DFT results

Crystal	Symmetry	Functional	Result
ErWO4Cl	C2/m, No. 12	r²SCAN	unit-cell volume (Z = 4) 474.6 Å³
LiI	P6_3mc, No. 186	GGA-PBE	cell volume 134.0 Å³; number of atoms in the cell 4
BaLa3Sb2	P4/nmm	GGA-PBE	volume of the unit cell 426.8 Å³; number of formula units Z 2; volume per atom 35.57 Å³
UMnGa5	P4/mmm, No. 123	r²SCAN	unit cell volume (Z = 1) 128.1 Å³